Simulation summary

- WC-type niobium nitride: DFT-LDA volume of the unit cell 20.98 Å³, number of formula units Z 1, volume per atom 10.49 Å³
- Pt (platinum) (R-3m): PET-OMat-S (machine-learned potential) volume of the unit cell (hexagonal axes, 9 atoms) 141.1 Å³
- ScIn2AlGaN5 (Cm): DFT (PBEsol) volume of the unit cell 264.8 Å³, number of atoms in the cell 20
- ordered Al₂Te₁.₅S₁.₅ (Cm): r2SCAN meta-GGA volume of the unit cell (20 atoms) 562.1 Å³, volume per atom 28.10 Å³
- K₄TiSe₄ (P-42₁c): DFT (PBE) volume of the unit cell 626.2 Å³, number of formula units Z 2, volume per atom 34.79 Å³
- CaMg₂Ag₃ (P4/mmm): DFT (PBEsol) volume of the unit cell (6 atoms) 119.0 Å³
- CrWB₈ (Pmmm): r2SCAN meta-GGA volume of the unit cell (Z = 1) 79.94 Å³
- TiSi₂C₃ (P3m1): r2SCAN meta-GGA volume of the unit cell (6 atoms) 67.43 Å³, volume per atom 11.24 Å³
- Sr₂ZrTiO₆ (Pmm2): SevenNet-l3i5 (machine-learned potential) volume of the unit cell 137.9 Å³, number of formula units Z 1
- Pb₂SO₅ (C2/m): DFT (PBE) volume of the unit cell 531.2 Å³, number of atoms in the cell 32
- Cu₂ZnSiSe₃S (Cm): r2SCAN meta-GGA volume of the unit cell (16 atoms) 324.2 Å³, volume per atom 20.26 Å³
- HgAsP (Pna2₁): r2SCAN+rVV10 volume of the unit cell (Z = 4) 296.0 Å³, volume per atom 24.67 Å³
- HfFe2Be (I4/mmm): r2SCAN meta-GGA volume of the unit cell 104.1 Å³, number of atoms in the cell 8
- W₃Au (Fm-3m): r2SCAN meta-GGA volume of the unit cell (Z = 4) 261.7 Å³, volume per atom 16.36 Å³
- CdP₂ (cadmium diphosphide) (I4₁22): PET-MAD-S 1.6 (machine-learned potential) volume of the unit cell 271.1 Å³, number of atoms in the cell 12, volume per atom 22.59 Å³
- Hf3Pd4 (R-3): r2SCAN meta-GGA volume of the unit cell (hexagonal axes) 739.6 Å³, number of formula units Z 6
- CaB2O4 (Ama2): DFT (PBE) volume of the unit cell 259.0 Å³, number of formula units Z 4
- TiGe₃O₈ (C2): HSE06 hybrid DFT volume of the unit cell 417.6 Å³, number of atoms in the cell 24
- Nb₃CoBi (P2₁/m): HSE06 hybrid DFT volume of the unit cell (10 atoms) 182.4 Å³
- V₂Fe (P-3m1): DFT-LDA volume of the unit cell (6 atoms) 68.47 Å³
- CsCl-type TiRu: PBEsol+SOC volume of the unit cell 28.21 Å³, number of atoms in the cell 2
- MoRu₆Al₅ (Immm): r2SCAN meta-GGA volume of the unit cell (Z = 2) 324.5 Å³
- GaAsO₃ (R-3): r2SCAN+rVV10 volume of the unit cell (hexagonal axes) 391.8 Å³, number of formula units Z 6, volume per atom 13.06 Å³
- AlB2-type NbB2 (P6/mmm): DFT (PBEsol) volume of the unit cell (Z = 1) 27.30 Å³